BaSr14La (P4/mmm, #123) by r²SCAN -> hull distance 31 meV/atom, atomisation energy per atom 1.92 eV atom⁻¹, total density of states (TDOS) at E_F 0.84 per eV per atom, band-structure Sommerfeld coefficient γ_band 31.8 mJ/(mol K²), ρ_calc 2.81 g/cm3
HfNbFe2 (Fm-3m, #225) by r²SCAN -> hull distance 161 meV/atom, atomisation energy per atom 5.56 eV atom⁻¹, total density of states (TDOS) at E_F 0.65 per eV per atom, band-structure Sommerfeld coefficient γ_band 6.12 mJ/(mol K²), ρ_calc 10.58 g/cm3, E_form (SOC) -0.040 eV atom⁻¹
SrAu12Al6 (R-3m, #166) by r²SCAN -> hull distance 63 meV/atom, atomisation energy per atom 3.76 eV atom⁻¹, total density of states (TDOS) at E_F 0.27 per eV per atom, band-structure Sommerfeld coefficient γ_band 12.3 mJ/(mol K²), ρ_calc 12.19 g/cm3, E_form (SOC) -0.386 eV atom⁻¹
VCr4Ga (C2/m) by r²SCAN -> hull distance 39 meV/atom, atomisation energy per atom 3.64 eV atom⁻¹, total density of states (TDOS) at E_F 0.43 per eV per atom, band-structure Sommerfeld coefficient γ_band 6.06 mJ/(mol K²), ρ_calc 6.79 g/cm3
Ag2Zn3 (Immm) by r²SCAN -> hull distance 46 meV/atom, atomisation energy per atom 2.03 eV atom⁻¹, total density of states (TDOS) at E_F 0.27 per eV per atom, band-structure Sommerfeld coefficient γ_band 3.20 mJ/(mol K²), ρ_calc 8.87 g/cm3
Sc6As3P2Se (C2/m, #12) by r²SCAN -> hull distance 8 meV/atom, atomisation energy per atom 5.21 eV atom⁻¹, total density of states (TDOS) at E_F 0.18 per eV per atom, band-structure Sommerfeld coefficient γ_band 5.0 mJ/(mol K²), ρ_calc 4.42 g/cm3
Sc4Cu2GaAl (R-3m, #166) by r²SCAN -> hull distance 28 meV/atom, atomisation energy per atom 4.22 eV atom⁻¹, total density of states (TDOS) at E_F 0.59 per eV per atom, band-structure Sommerfeld coefficient γ_band 11.12 mJ/(mol K²), ρ_calc 4.61 g/cm3
Pt2ZrIn (P6_3/mmc, #194) by r²SCAN -> hull distance 10 meV/atom, atomisation energy per atom 5.82 eV atom⁻¹, total density of states (TDOS) at E_F 0.52 per eV per atom, band-structure Sommerfeld coefficient γ_band 4.92 mJ/(mol K²), ρ_calc 13.21 g/cm3, E_form (SOC) -0.940 eV atom⁻¹
Pt2SnSb (Pmma, #51) by r²SCAN -> hull distance 11 meV/atom, atomisation energy per atom 4.81 eV atom⁻¹, total density of states (TDOS) at E_F 0.43 per eV per atom, band-structure Sommerfeld coefficient γ_band 4.04 mJ/(mol K²), ρ_calc 12.74 g/cm3, E_form (SOC) -0.479 eV atom⁻¹
Ca2Au4Zn3Al (P-4m2) by r²SCAN -> hull distance 31 meV/atom, atomisation energy per atom 3.14 eV atom⁻¹, total density of states (TDOS) at E_F 0.43 per eV per atom, band-structure Sommerfeld coefficient γ_band 10.1 mJ/(mol K²), ρ_calc 9.01 g/cm3, E_form (SOC) -0.575 eV atom⁻¹
W2Rh9Zn (P4/mmm, #123) by r²SCAN -> hull distance 5 meV/atom, atomisation energy per atom 5.79 eV atom⁻¹, total density of states (TDOS) at E_F 0.67 per eV per atom, band-structure Sommerfeld coefficient γ_band 19.0 mJ/(mol K²), ρ_calc 13.46 g/cm3, E_form (SOC) -0.256 eV atom⁻¹
Y6AuTe5 (C2/m, #12) by r2SCAN+rVV10 -> hull distance 0.0 meV/atom, atomisation energy per atom 5.04 eV atom⁻¹, total density of states (TDOS) at E_F 0.27 per eV per atom, band-structure Sommerfeld coefficient γ_band 7.7 mJ/(mol K²), ρ_calc 6.56 g/cm3, E_form (SOC) -1.506 eV atom⁻¹